First-principles data

Crystal	Space group	Method	Result
monoclinic MgHgZnSSe2	No. 9	LDA	volume of the unit cell 576.6 Å³; number of atoms in the cell 24
orthorhombic FeNiB2	No. 38	PBEsol	volume of the unit cell 62.46 Å³; number of formula units Z 2; volume per atom 7.808 Å³
NbRuMo2	F-43m	PBEsol	volume of the unit cell (Z = 4) 245.6 Å³
B2 ZrRh	-	LDA	volume of the unit cell 33.66 Å³; number of atoms in the cell 2
C4H5N3O5	P-1	PET-OMAD-S+D3(BJ) (machine-learned potential)	volume of the unit cell 314.6 Å³; number of atoms in the cell 34
monoclinic C6H14O9	No. 15	r²SCAN+rVV10	volume of the unit cell (Z = 4) 903.6 Å³; volume per atom 7.790 Å³
orthorhombic Sc4Li2Al3Ga	No. 38	r2SCAN	volume of the unit cell 399.8 Å³; number of formula units Z 2
orthorhombic Ti5B6	No. 65	PBEsol	volume of the unit cell 216.3 Å³; number of formula units Z 2
open-framework silicon (Si24)	-	PBEsol	volume of the unit cell 518.1 Å³; number of atoms in the cell 24
calcite-type indium borate	-	r²SCAN+rVV10	volume of the unit cell (hexagonal axes) 312.0 Å³; number of formula units Z 6
Sr2Nb2O5	I4/mmm	r2SCAN	volume of the unit cell (Z = 8) 1024 Å³
rhombohedral CsYTe2	No. 166	PET-OMAD-S (machine-learned potential)	volume of the unit cell (hexagonal axes, Z = 3) 452.4 Å³; volume per atom 37.70 Å³